FeLa2LiO6 (R-3); r2SCAN+U; average discharge voltage to a 1.5 V cutoff vs. Li metal 2.68 V; specific capacity for lithium down to 1.5 V 123 mAh/g; volume expansion on discharge to 1.5 V vs. Li metal 22 %; proportion of total capacity available from complete Fe reduction 100 %